Computed values

As2Te3 [P21/c, monoclinic] by r²SCAN+rVV10 -> total spin moment per formula unit 0.00 μB
AlMgSc2 [Fm-3m, cubic] by r2SCAN -> net magnetic moment 0.00 μB per formula unit
MnPtSe4 [C2/m, monoclinic] by sX-LDA (remark: not the ground state) -> magnetic moment 3.04 μB/formula unit
Heusler Pd2SnTi by r2SCAN -> magnetic moment 0.00 μB/formula unit
Co2Lu3Zn [P4/mmm, tetragonal] by r2SCAN (remark: another spin order may be lower) -> net moment 0.89 μB/formula unit
Co3In2RhTi2 [Pn-3m, cubic] by r2SCAN -> total magnetic moment 0.00 μB per formula unit
Cu3Ti2TaO8 [C2/m] by r2SCAN -> magnetic moment 0.00 μB/formula unit
LaS6Tm3 [P21/m, monoclinic] by r2SCAN (remark: 4f moments left out) -> net magnetic moment 0.00 μB/formula unit
MgRh3 [Imm2, orthorhombic] by PBEsol -> total spin moment 0.00 μB per formula unit
B6MoV2 [R-3m, rhombohedral] by PBE -> net magnetic moment 0.00 μB per formula unit
CoFe5Ni [R3m, rhombohedral] by PBEsol (remark: doubtful; another spin order may be lower) -> magnetic moment per formula unit 2.28 μB
K2CuNbOTe3 [P21/c] by r2SCAN -> net moment 0.00 μB/formula unit